## Ag<sub>2</sub>LiScCl<sub>6</sub> (Fm-3m, No. 225)
DFT (LDA) results
unit cell volume (Z = 4): 837.0 Å³
volume per atom: 20.93 Å³

## Cr<sub>3</sub>ZnN (P-4m2, No. 115)
DFT (r2SCAN) results
cell volume: 62.60 Å³
number of atoms in the cell: 5

## Ru3CuAl4 (Pmmm)
DFT (r2SCAN) results
unit cell volume: 105.3 Å³
number of formula units Z: 1

## CaCdO2 (P4/mmm)
MACE-MPA-0 (machine-learned potential) results
volume of the unit cell (4 atoms): 55.23 Å³